- BiNa3Sb2Sr3 [P-62m]: r²SCAN+rVV10 calculated smallest direct gap including spin–orbit coupling (SOC) 0.92 eV
- TaH6C2O2Br3 [P-1]: r²SCAN+rVV10 calculated smallest direct gap including spin–orbit coupling (SOC) 2.82 eV
- RhS4Ta [Pmn2_1]: r²SCAN+rVV10 calculated smallest direct gap including spin–orbit coupling (SOC) 0.58 eV
- Cs2TlSb [Imm2]: r²SCAN+rVV10 calculated smallest direct gap including spin–orbit coupling (SOC) 0.44 eV
- ordered HgSn0.5Si0.5P2 [I-4]: r²SCAN calculated smallest direct gap including spin–orbit coupling (SOC) 0.77 eV
- BiRhO3 [Cmcm]: r²SCAN calculated smallest direct gap including spin–orbit coupling (SOC) 1.20 eV
- Sr2ZnWO6 [I4/m]: r²SCAN calculated smallest direct gap including spin–orbit coupling (SOC) 3.48 eV
- BiCs3La2Se6 [C2/m]: r²SCAN+rVV10 calculated smallest direct gap including spin–orbit coupling (SOC) 2.35 eV